Crystal  Symmetry  Case  Theory  Result
VZrCN  R-3m  (11-20) surface, 4.6 Å film  PBEsol+DMFT  γ 3.492 mJ/(mol K²)
PtPd₁₄Fe  Amm2  -  r2SCAN  energy above the convex hull 22 meV atom⁻¹; E_coh per atom 4.28 eV atom⁻¹; total DOS at the Fermi energy 1.07 per eV per atom; bare linear specific-heat coefficient γb 40.3 mJ/(mol K²); density 12.16 g/cc; formation enthalpy with spin-orbit coupling -0.045 eV atom⁻¹